crystal, symmetry, method, result
BaInGaF6, P3m1, r2SCAN meta-GGA, highest longitudinal piezoelectric constant e 1.55 C/m²; highest longitudinal piezoelectric charge constant d 27.6 pC/N; max. shear d coefficient 46.5 pC/N; magnitude of the piezoelectric charge constant under hydrostatic pressure 29.1 pC/N; maximum longitudinal piezoelectric voltage coefficient 128 mV m/N; maximum thickness-mode electromechanical coupling coefficient k_t² 20.4 %
triclinic TaSeO₅, P1, r2SCAN meta-GGA, "highest longitudinal piezoelectric constant e 0.74 C/m²; maximum thickness-mode electromechanical coupling coefficient k_t² 8.5 %; maximum e31,f of a clamped film 0.95 C/m²; highest figure of merit for piezoelectric energy harvesting 6.2 GPa"
C12H14CuN4O5, C2, r²SCAN+rVV10 and HSE06, "highest longitudinal piezoelectric constant e 0.13 C/m²; maximum thickness-mode electromechanical coupling coefficient k_t² 1.7 %; maximum e31,f of a clamped film 0.19 C/m²; highest figure of merit for piezoelectric energy harvesting 1.1 GPa"
rhombohedral FeSb₃P₆O₂₄, R3, r²SCAN+U and HSE06, highest longitudinal piezoelectric constant e 0.08 C/m²; highest longitudinal piezoelectric charge constant d 0.7 pC/N; max. shear d coefficient 1.1 pC/N; magnitude of the piezoelectric charge constant under hydrostatic pressure 0.5 pC/N; maximum longitudinal piezoelectric voltage coefficient 11.6 mV m/N; maximum thickness-mode electromechanical coupling coefficient k_t² 0.1 %
rhombohedral InAsO₃, R3m, r2SCAN meta-GGA, highest longitudinal piezoelectric constant e 0.91 C/m²; highest longitudinal piezoelectric charge constant d 16.5 pC/N; max. shear d coefficient 31.7 pC/N; magnitude of the piezoelectric charge constant under hydrostatic pressure 2.7 pC/N; maximum longitudinal piezoelectric voltage coefficient 197 mV m/N; maximum thickness-mode electromechanical coupling coefficient k_t² 8.3 %
tetragonal BeCd₃Te₄, I4̄2m, r²SCAN+rVV10 and r²SCAN, highest longitudinal piezoelectric constant e 0.08 C/m²; highest longitudinal piezoelectric charge constant d 1.7 pC/N; max. shear d coefficient 3.6 pC/N; magnitude of the piezoelectric charge constant under hydrostatic pressure 0.0 pC/N; maximum longitudinal piezoelectric voltage coefficient 18.6 mV m/N; maximum thickness-mode electromechanical coupling coefficient k_t² 0.1 %
tetragonal TiCrBiO₆, P4₂nm, r²SCAN+U and HSE06, highest longitudinal piezoelectric constant e 0.78 C/m²; highest longitudinal piezoelectric charge constant d 3.6 pC/N; max. shear d coefficient 8.2 pC/N; magnitude of the piezoelectric charge constant under hydrostatic pressure 2.0 pC/N; maximum longitudinal piezoelectric voltage coefficient 16.1 mV m/N; maximum thickness-mode electromechanical coupling coefficient k_t² 0.9 %
triclinic V₃MoP₆O₂₄, P1, r²SCAN+U and HSE06, highest longitudinal piezoelectric constant e 0.36 C/m²; highest longitudinal piezoelectric charge constant d 2.7 pC/N; max. shear d coefficient 3.5 pC/N; magnitude of the piezoelectric charge constant under hydrostatic pressure 1.9 pC/N; maximum longitudinal piezoelectric voltage coefficient 15.3 mV m/N; maximum thickness-mode electromechanical coupling coefficient k_t² 0.5 %
BiMg2AlO6, R3, r2SCAN meta-GGA, highest longitudinal piezoelectric constant e 0.21 C/m²; highest longitudinal piezoelectric charge constant d 1.2 pC/N; max. shear d coefficient 2.9 pC/N; magnitude of the piezoelectric charge constant under hydrostatic pressure 0.5 pC/N; maximum longitudinal piezoelectric voltage coefficient 11.6 mV m/N; maximum thickness-mode electromechanical coupling coefficient k_t² 0.1 %
MgFeCrO4, P4122, r²SCAN+U and HSE06, highest longitudinal piezoelectric constant e 0.00 C/m²; highest longitudinal piezoelectric charge constant d 0.0 pC/N; max. shear d coefficient 0.3 pC/N; magnitude of the piezoelectric charge constant under hydrostatic pressure 0.0 pC/N; maximum longitudinal piezoelectric voltage coefficient 0.0 mV m/N; maximum thickness-mode electromechanical coupling coefficient k_t² 0.0 %
KYP4O12, P21, r2SCAN meta-GGA, highest longitudinal piezoelectric constant e 0.35 C/m²; highest longitudinal piezoelectric charge constant d 5.1 pC/N; max. shear d coefficient 7.5 pC/N; magnitude of the piezoelectric charge constant under hydrostatic pressure 3.5 pC/N; maximum longitudinal piezoelectric voltage coefficient 73.1 mV m/N; maximum thickness-mode electromechanical coupling coefficient k_t² 1.9 %
rhombohedral NbCu₃TeSe₃, R3m, r2SCAN meta-GGA, highest longitudinal piezoelectric constant e 0.16 C/m²; highest longitudinal piezoelectric charge constant d 3.3 pC/N; max. shear d coefficient 5.5 pC/N; magnitude of the piezoelectric charge constant under hydrostatic pressure 1.6 pC/N; maximum longitudinal piezoelectric voltage coefficient 48.1 mV m/N; maximum thickness-mode electromechanical coupling coefficient k_t² 0.5 %
monoclinic Al₃YN₄, Cm, r2SCAN meta-GGA, highest longitudinal piezoelectric constant e 1.49 C/m²; highest longitudinal piezoelectric charge constant d 13.5 pC/N; max. shear d coefficient 24.4 pC/N; magnitude of the piezoelectric charge constant under hydrostatic pressure 1.8 pC/N; maximum longitudinal piezoelectric voltage coefficient 108 mV m/N; maximum thickness-mode electromechanical coupling coefficient k_t² 8.7 %
tetragonal SnGa₂MgN₄, I4̄2m, r2SCAN meta-GGA, highest longitudinal piezoelectric constant e 0.58 C/m²; highest longitudinal piezoelectric charge constant d 2.3 pC/N; max. shear d coefficient 4.4 pC/N; magnitude of the piezoelectric charge constant under hydrostatic pressure 0.0 pC/N; maximum longitudinal piezoelectric voltage coefficient 25.5 mV m/N; maximum thickness-mode electromechanical coupling coefficient k_t² 1.1 %
Ba6AsP3, R3, r²SCAN+rVV10 and r²SCAN, highest longitudinal piezoelectric constant e 0.12 C/m²; highest longitudinal piezoelectric charge constant d 5.4 pC/N; max. shear d coefficient 6.0 pC/N; magnitude of the piezoelectric charge constant under hydrostatic pressure 2.6 pC/N; maximum longitudinal piezoelectric voltage coefficient 35.9 mV m/N; maximum thickness-mode electromechanical coupling coefficient k_t² 0.3 %
tetragonal BeCu₂SiTe₄, I4̄2m, r²SCAN+rVV10 and r²SCAN, highest longitudinal piezoelectric constant e 0.17 C/m²; highest longitudinal piezoelectric charge constant d 2.0 pC/N; max. shear d coefficient 3.8 pC/N; magnitude of the piezoelectric charge constant under hydrostatic pressure 0.0 pC/N; maximum longitudinal piezoelectric voltage coefficient 18.8 mV m/N; maximum thickness-mode electromechanical coupling coefficient k_t² 0.2 %